Compound & Symmetry & Case & Functional & Result \\
\hline
H$_4$SnNI$_3$ & R3 & on the lattice of H4SnNBr3 & GAM & lowest zone-center optical phonon frequency (negative if imaginary) 32.81 cm⁻¹ \\
Ca$_2$MnTe$_3$ & Cmcm & - & r2SCAN+rVV10 & pressure coefficient of the band gap dE_g/dP -72.4 meV/GPa; theoretical band gap volume deformation potential 2.20 eV; theoretical slope of the minimum direct gap vs. ln(V/V$_0$) 1.18 eV; normalized volume derivative of the magnetic moment, (V/M)(dM/dV) 0.08; bulk modulus B 30.4 GPa \\
ZnIn$_2$Sn & P4/mmm & - & r2SCAN & N(E$_F$) with SOC 0.42 per eV per atom \\
Pnma CaZrO3(010) on Pm-3m SrTiO3(100) & - & - & r2SCAN+rVV10 & W$_{sep}$ 3.10 J/m2; d$_{min}$ (film–substrate) 1.92 angstrom; interfacial dipole energy -2.11 eV \\